Calculated properties

We ran PBEsol on LiN3Zr2 (space group #164) (remark: doubtful: it relaxed to a cell whose proportions differ from the given one's by over 8%) and found that its cell volume (Z = 1) is 69.68 Å³.

When BSeBr (space group Pm) is calculated with r²SCAN+rVV10, the cell volume (6 atoms) is 157.9 Å³ and the volume per atom is 26.32 Å³.

When zinc-blende GaAs (space group F-43m) is calculated with PBE, the cell volume is 189.6 Å³ and the number of formula units Z is 4.

We ran PBEsol on Ti4CrFeC4H2 (space group P4mm) and found that its cell volume is 108.0 Å³ and its number of atoms in the cell is 12.

We ran PET-OMat-S (machine-learned potential) on ScRh2CoB (space group P4/mmm) and found that its cell volume (Z = 1) is 66.12 Å³.

When Zr3SiO (space group Cmcm) is calculated with HSE06, the cell volume is 326.3 Å³ and the number of formula units Z is 4.

We ran PBEsol on Ag2Se3Zr (space group #36) and found that its cell volume is 601.9 Å³, its number of atoms in the cell is 24 and its volume per atom is 25.08 Å³.

When BaSrAuSb (space group F-43m) is calculated with MACE-MPA-0 (machine-learned potential), the cell volume (Z = 4) is 544.7 Å³.

We ran r2SCAN on Cs14Cu11O13 (space group #5) and found that its cell volume is 2055 Å³ and its number of atoms in the cell is 76.

When cesium tetrachloropalladate(II) (Cs2PdCl4) (space group #123) is calculated with PET-MAD-S 1.6+D3(BJ) (machine-learned potential), the cell volume (Z = 1) is 252.7 Å³.

When Al5As3P2 (space group #5) is calculated with SOGGA, the cell volume is 434.8 Å³, the number of formula units Z is 2 and the volume per atom is 21.74 Å³.

When AgPSr (space group #194) is calculated with r2SCAN, the cell volume is 140.0 Å³ and the number of formula units Z is 2.

We ran r2SCAN on AlCa2Pd6 (space group #225) and found that its cell volume is 643.0 Å³ and its number of atoms in the cell is 36.

When Nb2MoW (space group Ama2) is calculated with PET-OMat-S (machine-learned potential), the cell volume (16 atoms) is 278.9 Å³.

When ZnSnS3 (space group R-3) is calculated with rev-vdW-DF2, the cell volume (hexagonal axes) is 646.2 Å³ and the number of formula units Z is 6.

We ran MACE-MPA-0 (machine-learned potential) on MoSn3Te10V (space group #8) and found that its cell volume (30 atoms) is 900.5 Å³.